{"formula": "Ba(OH)I", "sg": "Pnma, #62", "case": "vacancy on the O sublattice (VO)", "xc": "DD-RSH-CAM", "remark": "further charges may be stable", "transition level above valence band (+2/0) [eV]": 2.28, "transition level below conduction band (+2/0) [eV]": 4.33}
{"formula": "beta-Si3N4", "sg": "P6_3/m, #176", "case": "C–vacancy defect pair (CSi–VSi)", "xc": "hybrid DFT (HSE06)", "remark": "C_Si–v_Si(+1) can rearrange into a lower defect; the host may rearrange around C_Si–v_Si(+1); C_Si–v_Si can rearrange into a lower defect", "transition level above valence band (+1/0) [eV]": 0.86, "transition level below conduction band (+1/0) [eV]": 4.92}